Simulation summary

cubic AlN in #216 was studied in AM05, where its ν_TO(Γ) equals 650 cm-1. Experimentally, AlN (F-43m) has a zone-centre TO phonon of 655 cm⁻¹ (zincblende). Zr2GeSiTe2 in #115 was studied in r2SCAN+rVV10, where its calculated E_g equals 0.00 eV. CsRbZnBr4 in P21/m was studied in r2SCAN+rVV10, where its √⟨u²⟩ per Cartesian component for Cs at 0 K equals 0.056 Å, its √⟨u²⟩ per Cartesian component for Rb at 0 K equals 0.060 Å, its √⟨u²⟩ per Cartesian component for Zn at 0 K equals 0.053 Å and its √⟨u²⟩ per Cartesian component for Br at 0 K equals 0.060 Å. CoVGe in #216 was studied in r²SCAN, where its G equals 100 GPa and its Young's modulus E equals 256 GPa. SrO2 in #15 (gap: G0W0) was studied in the Bethe-Salpeter equation (on r2SCAN's bands), where its BSE-calculated electron–hole binding energy of the lowest-lying spin-singlet exciton equals 2.177 eV, its offset above S_1 of the lowest singlet exciton that is not optically dark equals 0.000 meV and its singlet–triplet exchange splitting of the lowest exciton equals 1084.1 meV. Within r²SCAN, a (10-10) slab of In2AuPt in #164 (In-terminated, with PtAu beneath) is found to have a γ_surf of 0.79 J m⁻². Within r2SCAN+rVV10, Pt3Y8Te4S in #166 is found to have an unscreened free-carrier plasma energy ħω_p of 2.09 eV, a lowest principal unscreened plasma frequency of 1.79 eV, a lowest plasmon energy of 14.68 eV, a solar absorptance at zero transmittance of 60 %, a T_lum (film thickness 10 nm) of 59 % and a spectral extent of optical hyperbolicity of 0.00 eV. Within r²SCAN, rock-salt AgCl in Fm-3m is found to have an ω_max of 196 cm-1, a highest long-wavelength LO phonon frequency ω_LO of 179 cm-1, a mean phonon frequency of 99 cm-1, a T_D derived from the average phonon frequency of 189 K, a largest phonon DOS gap of 0 cm-1 and a vibrational zero-point energy of 18.3 meV per atom. Experimentally, it has a zone-centre LO phonon of 196 cm⁻¹ (NaCl type) and a Debye temperature of 183 K. Within r²SCAN, the (110) surface of Al8As7P in F-43m is found to have a γ_surf of 0.88 J m⁻². Within r2SCAN+rVV10, Pb2NaKBr6 in #146 is found to have an average volume of potassium atoms by Bader partitioning of 21.6 Å3, an average volume of sodium atoms by Bader partitioning of 10.0 Å3, an average volume of lead atoms by Bader partitioning of 25.7 Å3 and an average volume of bromine atoms by Bader partitioning of 43.0 Å3. C19H17NS2 in #2 was studied in r2SCAN+rVV10, where its energy separation between the two highest valence bands equals 0.01 eV. Interstitial H in Sr5CaAl2O8F2 in Fmm2 was studied in r2SCAN with HSE06 band edges, where its transition level (+/−) above E_v equals 4.08 eV and its transition level (+/−) below E_c equals 1.91 eV.